[GGA-PBEsol] Nb2CGe MAX phase (space group P63/mmc): cell volume (Z = 2) = 112.5 Å³, volume per atom = 14.06 Å³